r2SCAN+rVV10 predicts that CrO2 (space group I4/m) has a ħω_p (max) of 1.53 eV and a ratio of the largest to the intermediate principal plasma frequency of 1.4.